Computed values

Q: What does HSE06 + spin-orbit coupling give for electrons in Na3Ca2TaO6 (Fddd)?
A: The thermopower S with 1e+18 carriers/cm³ at 900 K is -728 μV/K, the thermopower S with 1e+19 carriers/cm³ at 900 K is -530 μV/K, the thermopower S with 1e+20 carriers/cm³ at 900 K is -334 μV/K and the thermopower S with 1e+21 carriers/cm³ at 900 K is -155 μV/K.

Task: estimate the HSE06 + spin-orbit coupling result for electrons in Mg2ZnSe2S (Cmc21).
Answer: thermopower S with 1e+18 carriers/cm³ at 900 K -435 μV/K, thermopower S with 1e+19 carriers/cm³ at 900 K -243 μV/K and thermopower S with 1e+20 carriers/cm³ at 900 K -88 μV/K